When Ru2Si/AlGaN2(10-10) is calculated with DFT (r2SCAN), the interfacial energy σ is 2.00 J/m2. When Li2PbHgF8 in C2/m is calculated with DFT (r2SCAN), the E_hull is 58 meV/atom, the energy of cohesion is 3.44 eV per atom, the density is 6.01 g/cm3 and the formation energy with SOC is -2.294 eV per atom. We ran DFT (r2SCAN) on Bi3WO7 in C2 and found that its density is 9.41 g/cm3, its energy above the convex hull of competing phases is 119 meV/atom and its energy of cohesion is 4.74 eV per atom. When ordered In0.5Ga0.5Se in P3m1 is calculated with DD-PBE0, the calculated lowest direct bandgap is 1.359 eV. We ran DFT (r2SCAN) on Pa3SiN6 in Cmc21 and found that its a-axis hole mass m_h,a is 3.5 m_e, its hole effective mass along [001] is 3.9 m_e and its m_h* (∥ b) is 33 m_e. We ran r²SCAN+rVV10 shifted to the HSE06 gap on Cs2CaPuBr6 in Fm-3m and found that its direct absorption coefficient at 589 nm is 5.3 per μm and its ideal solar cell efficiency for a 0.5 μm thick absorber with direct absorption only is 28.7 %. We ran DFT (r2SCAN) on Sc in Fm-3m and found that its unscreened intraband plasma energy is 3.65 eV, its lowest plasmon energy is 5.30 eV, its LSPR quality factor −ε′/ε″ (λ = 633 nm) is 0.13, its percentage of solar radiation absorbed by an opaque slab is 47 %, its fraction of daylight transmitted by a 10-nm-thick film is 40 % and its mean imaginary part of the interband dielectric function from 800 to 2500 nm is 26. When a neutral missing carbon atom (V_C) (site 4 of 5) in HfNb3WC5 in R3m (40-atom supercell, elemental reference states) is calculated with r²SCAN+SOC, the formation energy is -0.28 eV.